Calculated properties

With HSE12s, we obtain for Ti3In (P4/mmm) a cell volume V of 72.03 Å³, a number of atoms in the cell of 4 and a volume per atom of 18.01 Å³.
Calculations on InSb2GaAlAs5 (Cm) with DFT-PBEsol yield a unit cell volume of 531.2 Å³ and a number of formula units Z of 2.